Calculations on the 57Fe Mössbauer spectrum of Rb2Fe2I7 (Cm) with r2SCAN+rVV10 yield a mean isomer shift against α-iron of 0.44 mm/s.